Computed values

## rock-salt lead polonide (PbPo)
r2SCAN+rVV10, harmonic results
upper edge divided by lower edge of the lowest-frequency gap in the r2SCAN phonon spectrum (set to 1 without a gap): 1
r2SCAN ZPE: 10.7 meV atom⁻¹
r2SCAN vibrational entropy at 298 K: 118.0 J/(mol K)
harmonic heat capacity CV at 298 K (r2SCAN): 49.6 J/(mol K)

## Zr2MnLi4Br12 (C2/m, No. 12)
a learned potential, quasi-harmonic to first order, at constant pressure, on a structure that the potential relaxed and DFT didn't results
molar heat capacity Cp at 300 K using a machine-learning force field: 466 J/(mol K)

## ZrTiC2 (P4/mmm)
PET-OMAD-S (machine-learned potential) results
mean linear expansion coefficient α at 300 K: 7.981 ppm/°C
average Grüneisen parameter at 300 K: 1.982
Cp (300 K): 75.24 J/(mol K)
S(298.15 K): 63.28 J/(mol K)

## Sn3HfO8 (Immm, No. 71)
PET-OMAD-S (machine-learned potential) results
mean linear expansion coefficient α at 300 K: 3.711 ppm/°C
average Grüneisen parameter at 300 K: 0.810
Cp (300 K): 229.7 J/(mol K)
S(298.15 K): 231.0 J/(mol K)